Simulation summary

HSE06 run on TiPb₂O₃F₂ (No. 129) finished: cell volume = 231.5 Å³, number of atoms in the cell = 16
LDA run on PbC (No. 166) finished: cell volume (hexagonal axes) = 243.0 Å³, number of atoms in the cell = 12, volume per atom = 20.25 Å³
vdW-DF-C09 run on willemite-II Si3N4 (I-43d) finished: cell volume = 273.5 Å³, number of atoms in the cell = 28
r²SCAN run on InCuSTe (No. 160) finished: cell volume (hexagonal axes, Z = 3) = 311.2 Å³